## MgNaScSe2Te (R-3m)
DFT-r2SCAN results
unit cell volume (hexagonal axes): 936.0 Å³
number of formula units Z: 6

## NiRh5 (P4/mmm)
AM05 results
volume of the conventional unit cell: 77.61 Å³
number of atoms in the cell: 6

## MnRhPdAl (I-4m2)
DFT-r2SCAN results
unit cell volume (Z = 2): 112.1 Å³

## CO5SbTi (Cmce)
r2SCAN+U+rVV10 results
volume of the conventional unit cell: 885.1 Å³
number of atoms in the cell: 64